DFT results

compound  symmetry  method  margin from the conduction edge up to the lowest empty d level by G0W0 from HSE06 [eV]
Bi2CuFeO6  R3  spin-polarised G₀W₀@HSE06  0.00